First-principles data

Be2Ge2AsP3 (C2, no. 5), p-type carriers; HSE06 with spin–orbit coupling; thermopower at 900 K for a doping level of 1e+18 cm⁻³ 642 μV K⁻¹; thermopower at 900 K for a doping level of 1e+19 cm⁻³ 445 μV K⁻¹; thermopower at 900 K for a doping level of 1e+20 cm⁻³ 257 μV K⁻¹; thermopower at 900 K for a doping level of 1e+21 cm⁻³ 104 μV K⁻¹
AgAsSe (Pnma, no. 62); r²SCAN+rVV10; absorptance averaged over the solar spectrum in the opaque limit 66 %; light transmittance τv of a 10 nm layer 42 %; width of the hyperbolic frequency range 0.01 eV; average imaginary part of the interband relative permittivity (800–2500 nm) 4.8
Ba3Yb2O5Te (P4/mmm, no. 123); r2SCAN; K/μ 2.03; longitudinal sound velocity 4.13 km s⁻¹; speed of sound (transverse waves) 2.25 km s⁻¹; Debye sound velocity vD 2.51 km s⁻¹; θ_Debye 273 K; amorphous limit of the lattice thermal conductivity 0.64 W/mK
WS2 (P-6m2, no. 187); r²SCAN+rVV10 with HSE06 band edges; p-type doping limit above the VBM -2.97 eV; n-type doping limit below the CBM -0.74 eV
Ba2FeS3 (Pnma, no. 62); r²SCAN+rVV10; c-axis hole effective mass 3.3 m₀; hole effective mass along the b axis 4.1 m₀; effective mass of holes in the a direction 8.0 m₀
Hf2Fe12P7 (P-6, no. 174); r2SCAN; logarithmic volume derivative of the magnetic moment 2.90; bulk modulus B 192 GPa
Ba0.5Ca0.5TiO3/CaHfO3 heterojunction, coherently strained to (001)-oriented SrTiO3; a dielectric-dependent hybrid with spin–orbit coupling (remark: this method failed a lab check: barrier for electrons); conduction band step from Ba0.5Ca0.5TiO3 to CaHfO3 2.664 eV
Bi3OSe3 (P63/m); r²SCAN+rVV10; ΔHf -0.54 eV per atom